DFT-r2SCAN gives a random solid solution of Sc2Ge0.2Si1.8O7 [C2/m] a heat of formation of -3.4 eV per atom.